Calculated properties

According to r2SCAN meta-GGA, Ga₅In₄ in I4/mmm has a conventional cell volume of 390.6 Å³, a number of formula units Z of 2 and a volume per atom of 21.70 Å³.

At the DFT (PBEsol) level, CuO₂Zn in P3m1 shows a conventional cell volume of 45.93 Å³ and a number of formula units Z of 1.

According to PET-OMAD-S (machine-learned potential), Bi₂GaIn in P3m1 has a conventional cell volume of 139.1 Å³ and a number of formula units Z of 1.

According to r2SCAN+rVV10, BaI₈MgSr₂ in P2/m has a conventional cell volume of 531.6 Å³, a number of formula units Z of 1 and a volume per atom of 44.30 Å³.

According to r2SCAN meta-GGA, Fe₂P in P6̄2m has a conventional cell volume (Z = 3) of 98.55 Å³.

At the r2SCAN meta-GGA level, AuO₂Sr in C2/m shows a conventional cell volume (16 atoms) of 254.2 Å³ and a volume per atom of 15.89 Å³.

At the HSE06 hybrid DFT level, BaS₆ in C2/c shows a conventional cell volume (28 atoms) of 839.5 Å³.

At the r2SCAN meta-GGA level, Li3Ga2 in R-3m shows a conventional cell volume (hexagonal axes, Z = 3) of 223.2 Å³.

At the PET-OMAD-S (machine-learned potential) level, BiCs₆SbSe₆ in R3m shows a conventional cell volume (hexagonal axes) of 1649 Å³ and a number of formula units Z of 3.

According to r2SCAN meta-GGA, Pb2Ti3O8 in C2/m has a conventional cell volume (26 atoms) of 361.0 Å³.

According to r2SCAN meta-GGA, B₂Hf₂Mo in Immm has a conventional cell volume of 133.6 Å³ and a number of atoms in the cell of 10.

At the r2SCAN meta-GGA level, CdHg₂Mg₅Se₈ in Cm shows a conventional cell volume (32 atoms) of 876.5 Å³.

At the r2SCAN meta-GGA level, Sr2Bi in I4/mmm shows a conventional cell volume (Z = 4) of 474.0 Å³ and a volume per atom of 39.50 Å³.

At the r2SCAN meta-GGA level, Co₅Ir in P6̄2m shows a conventional cell volume of 68.42 Å³, a number of formula units Z of 1 and a volume per atom of 11.40 Å³.

At the r2SCAN meta-GGA level, Ba4Ti6O13N in I4/mmm shows a conventional cell volume of 613.4 Å³ and a number of formula units Z of 2.

At the DFT (PBEsol) level, FePt in R3̄m shows a conventional cell volume (hexagonal axes) of 81.08 Å³ and a number of formula units Z of 3.

At the PET-MAD-S 1.6 (machine-learned potential) level, Al₃As₅In₂ in C2 shows a conventional cell volume of 498.6 Å³, a number of formula units Z of 2 and a volume per atom of 24.93 Å³.

At the BEEF-vdW level, CuNZr₃ in Cmcm shows a conventional cell volume (Z = 4) of 336.2 Å³.

According to DFT (PBEsol), CdHgSe₂ in P4̄m2 has a conventional cell volume of 114.5 Å³ and a number of formula units Z of 1.

At the r2SCAN+rVV10 level, C₁₀H₁₄Cl₄CoN₄ in C2/c shows a conventional cell volume of 1497 Å³ and a number of atoms in the cell of 132.

At the r2SCAN meta-GGA level, PtRh₃Sb₄Sr₂ in P4̄m2 shows a conventional cell volume (Z = 1) of 224.1 Å³.

At the DFT-LDA level, LiSbSe₂ in Cm shows a conventional cell volume (Z = 2) of 178.2 Å³ and a volume per atom of 22.28 Å³.

At the DFT (PBEsol) level, HfO₆Sr₂Zr in Amm2 shows a conventional cell volume of 279.4 Å³ and a number of formula units Z of 2.

At the r2SCAN+D3(BJ)-ATM level, monoclinic NbO₄Y shows a conventional cell volume of 293.3 Å³, a number of formula units Z of 4 and a volume per atom of 12.22 Å³.

According to HSE06 hybrid DFT, CdHg₂STe₂ in C222 has a conventional cell volume of 342.3 Å³ and a number of atoms in the cell of 12.

According to r2SCAN meta-GGA, Ru₂S₇Sr₃ in I4/mmm has a conventional cell volume of 518.2 Å³ and a number of atoms in the cell of 24.

According to DFT (PBEsol), Cl₄CsH₂K in I422 has a conventional cell volume (16 atoms) of 426.5 Å³.

At the MACE-MPA-0 (machine-learned potential) level, HfO₄W in I4̄m2 (remark: doubtful: it relaxed to a cell whose proportions differ from the given one's by over 8%) shows a conventional cell volume of 169.5 Å³, a number of atoms in the cell of 12 and a volume per atom of 14.13 Å³.

According to DFT (PBEsol), Al₃Co₄Si in R3 has a conventional cell volume (hexagonal axes) of 273.8 Å³, a number of atoms in the cell of 24 and a volume per atom of 11.41 Å³.

At the PET-MAD-S 1.6 (machine-learned potential) level, Tl3InGa2C3 in P-62m shows a conventional cell volume (9 atoms) of 177.2 Å³.

According to r2SCAN meta-GGA, MgO₃V in P1̄ has a conventional cell volume (Z = 2) of 99.70 Å³.

At the SevenNet-l3i5 (machine-learned potential) level, BrCsHORb in Cm shows a conventional cell volume of 311.9 Å³, a number of atoms in the cell of 10 and a volume per atom of 31.19 Å³.